Calculated properties

According to r2SCAN+rVV10, monoclinic C6H16Ag2Cl4N2 (P21/c, #14) has a NN N–H separation of 1.04 angstrom, a NN C–H separation of 1.09 angstrom, a NN H–Cl separation of 2.18 angstrom and a NN Ag–Cl separation of 2.55 angstrom. According to hybrid DFT (HSE06), rhombohedral Tl2CeU3O12 (R-3m, #166) has a calculated min. direct gap of 3.54 eV, a calculated band gap in the presence of spin-orbit coupling of 3.15 eV and a calculated lowest direct energy gap with spin–orbit effects of 3.19 eV. According to PBEsol, with HSE06's band energies, AgAlTe2 (I-42d) has a percentage of n-type resistivity due to acoustic-phonon scattering, rounded to the nearest 5% of 5 %, an electron momentum scattering time of 110 fs, a best-axis electron mobility from a full-matrix-element calculation of 1300 cm² V⁻¹ s⁻¹, an abs(S) at n_e = 10¹⁸ cm⁻³ (same model) of 220 μV/K, a DOS effective mass m*_d of electrons with HSE06 band energies of 0.14 mₑ and a relative contribution of acoustic modes to the resistivity of holes, to the nearest 5% of 5 %. According to r2SCAN+rVV10 with HSE06 band edges, the H interstitial (H_i) in tetragonal Zn2SnSe4 (I-4, #82) (in the growth limit that most favours this defect) has an E_form at the VBM (q = +1) of 0.35 eV and an E_form at the VBM (q = -1) of 3.42 eV. According to DFT (r2SCAN), orthorhombic SrZnOS (Pbca, #61) has an energy separation between the two highest valence bands of 0.01 eV. According to RPBE, orthorhombic LaTe3 (Cmcm, #63) (remark: it relaxed far from the starting structure) has a mean atomic volume of 39.2 A^3/atom. According to r2SCAN with spin–orbit coupling, orthorhombic ScCoCu (Imma, #74) has a magnetocrystalline anisotropy constant of 0.47 MJ/m³, a magnetocrystalline anisotropy energy of 0.12 meV per magnetic atom, a magnetic anisotropy field H_K of 5.1 T, a magnetic hardness parameter κ of 3.30, a BH_max limit of 11 kJ/m³ and a μ₀M_spin of 0.23 T. According to HISS, Na2AuBi (Cmcm) has a calculated lowest direct bandgap of 0.797 eV. At the DFT (r2SCAN) level, hexagonal YAgZn (P63/mmc, #194) shows an interband ε_2 at 0.5 eV of 56, an interband ε_2 at 0.75 eV of 57, an interband ε_2 at 1 eV of 30, an interband ε_2 at 1.25 eV of 16, an interband ε_2 at 1.5 eV of 18 and an interband ε_2 at 2 eV of 8.3. At the r2SCAN+rVV10 level, rhombohedral SrCaNiSi (R3m, #160) shows a NN Ni–Si separation of 2.34 angstrom, a NN Ca–Ni separation of 3.00 angstrom and a NN Sr–Si separation of 3.16 angstrom. At the r2SCAN+rVV10 with HSE06 band edges level, P-3m1 SrMg2As2(0001) on F-43m AlSb(111)A, fit 2 shows a hole barrier from SrMg2As2 into AlSb of -0.568 eV and an electron barrier from AlSb into SrMg2As2 of -0.264 eV. At the r2SCAN+rVV10 level, rhombohedral BaSn4Sb2 (R-3m, #166) shows a (ρλ)_max (worst transport axis) of 48.4 ×10⁻¹⁶ Ω m².